We ran Boltzmann equation in r2SCAN+rVV10 on rhombohedral SbAsTe₃ (#160) (temperature: 300) and found that its mean relative spectral width of the phonon modes at 300 K from Boltzmann transport theory at the r²SCAN level is 11.20 %. When BaAc3Co3NiC8 (P41) (temperature: 300) is calculated with Boltzmann equation in r2SCAN+rVV10, the mean relative spectral width of the phonon modes at 300 K from Boltzmann transport theory at the r²SCAN level is 1.28 % and the coherence fraction κC/(κP + κC) at 300 K from r2SCAN BTE calculations is 7.43 %.